Computed values

With r2SCAN+U, we obtain for monoclinic K3Ca2UO6 (C2/m, #12) (at 300 K) a frequency below which phonons contribute 50% of κL of 62 cm-1 and a frequency below which phonons contribute 90% of κL of 232 cm-1.
Calculations on trigonal Li2CeN2 (P-3m1, #164) (at 300 K) with r2SCAN yield a frequency below which phonons contribute 50% of κL of 83 cm-1 and a frequency below which phonons contribute 90% of κL of 161 cm-1.
With r2SCAN, we obtain for La3YO6 (Ia-3) (at 600 K) a frequency below which phonons contribute 50% of κL of 45 cm-1 and a frequency below which phonons contribute 90% of κL of 107 cm-1.
With r2SCAN, we obtain for ZnMnCr4Se8 (F-43m) (at 300 K) a frequency below which phonons contribute 50% of κL of 45 cm-1 and a frequency below which phonons contribute 90% of κL of 95 cm-1.
With r2SCAN, we obtain for orthorhombic Sr2YMnS5 (Cmc2_1, #36) (at 600 K) a frequency below which phonons contribute 50% of κL of 44 cm-1 and a frequency below which phonons contribute 90% of κL of 128 cm-1.
Calculations on rhombohedral RbHoO2 (R-3m, #166) (at 600 K) with r2SCAN yield a frequency below which phonons contribute 50% of κL of 83 cm-1 and a frequency below which phonons contribute 90% of κL of 165 cm-1.
Calculations on monoclinic NiAu2F8 (P2_1/c, #14) (at 600 K) with r2SCAN+U yield a frequency below which phonons contribute 50% of κL of 33 cm-1 and a frequency below which phonons contribute 90% of κL of 129 cm-1.
Calculations on tetragonal Zr3Pt4Sb4 (I-42m, #121) (at 600 K) with r2SCAN yield a frequency below which phonons contribute 50% of κL of 42 cm-1 and a frequency below which phonons contribute 90% of κL of 90 cm-1.
With r2SCAN, we obtain for orthorhombic BaSn2O3 (Cmcm, #63) (at 300 K) a frequency below which phonons contribute 50% of κL of 46 cm-1 and a frequency below which phonons contribute 90% of κL of 412 cm-1.
Calculations on monoclinic RbKAgF6 (Cm, #8) (at 300 K) with r2SCAN yield a frequency below which phonons contribute 50% of κL of 43 cm-1 and a frequency below which phonons contribute 90% of κL of 108 cm-1.
With r2SCAN, we obtain for orthorhombic Y3O4Br (Cmcm, #63) (at 300 K) a frequency below which phonons contribute 50% of κL of 89 cm-1 and a frequency below which phonons contribute 90% of κL of 255 cm-1.
Calculations on YAuSnS3 (Pnma) (at 600 K) with r2SCAN yield a frequency below which phonons contribute 50% of κL of 28 cm-1 and a frequency below which phonons contribute 90% of κL of 117 cm-1.
Calculations on rhombohedral Mg4Te3Se (R3m, #160) (at 300 K) with r2SCAN+rVV10 yield a frequency below which phonons contribute 50% of κL of 38 cm-1 and a frequency below which phonons contribute 90% of κL of 79 cm-1.
Calculations on monoclinic Y5Ru2O12 (C2/m, #12) (at 300 K) with r2SCAN yield a frequency below which phonons contribute 50% of κL of 69 cm-1 and a frequency below which phonons contribute 90% of κL of 171 cm-1.
Calculations on rhombohedral PtTe (R-3m, #166) (at 600 K) with r2SCAN+rVV10 yield a frequency below which phonons contribute 50% of κL of 37 cm-1 and a frequency below which phonons contribute 90% of κL of 67 cm-1.
Calculations on trigonal MgZn4S5 (P3m1, #156) (at 300 K) with r2SCAN yield a frequency below which phonons contribute 50% of κL of 52 cm-1 and a frequency below which phonons contribute 90% of κL of 113 cm-1.
Calculations on cubic Ba2YAuO6 (Fm-3m, #225) (at 600 K) with r2SCAN yield a frequency below which phonons contribute 50% of κL of 80 cm-1 and a frequency below which phonons contribute 90% of κL of 272 cm-1.
Calculations on CoMn5O12 (C2/m) (at 600 K) with r2SCAN+U+rVV10 yield a frequency below which phonons contribute 50% of κL of 162 cm-1 and a frequency below which phonons contribute 90% of κL of 327 cm-1.
Calculations on GaAl2Te3 (C2/m) (at 600 K) with r2SCAN+rVV10 yield a frequency below which phonons contribute 50% of κL of 38 cm-1 and a frequency below which phonons contribute 90% of κL of 81 cm-1.
With r2SCAN, we obtain for delta′-NbN (P63/mmc) (at 600 K) a frequency below which phonons contribute 50% of κL of 182 cm-1 and a frequency below which phonons contribute 90% of κL of 236 cm-1.
Calculations on Ba3ZnO4 (R-3c) (at 300 K) with r2SCAN yield a frequency below which phonons contribute 50% of κL of 44 cm-1 and a frequency below which phonons contribute 90% of κL of 157 cm-1.
With r2SCAN, we obtain for lanthanum zirconium oxide pyrochlore (at 300 K) a frequency below which phonons contribute 50% of κL of 51 cm-1 and a frequency below which phonons contribute 90% of κL of 252 cm-1.
Calculations on wurtzite cobaltous oxide (at 300 K) with r2SCAN+U yield a frequency below which phonons contribute 50% of κL of 85 cm-1 and a frequency below which phonons contribute 90% of κL of 153 cm-1.
Calculations on Sr6Sb2AsP (P21/c) (at 300 K) with r2SCAN+rVV10 yield a frequency below which phonons contribute 50% of κL of 51 cm-1 and a frequency below which phonons contribute 90% of κL of 149 cm-1.